Simulation summary

| Formula | Symmetry | Functional | Result |
|---|---|---|---|
| cubic MoFe4Ni | F-43m | r2SCAN + spin-orbit coupling | spin magnetization μ₀M 1.26 T |
| CaTaIr2Al | I-4m2 | DFT (PBEsol) | bulk modulus K 149 GPa |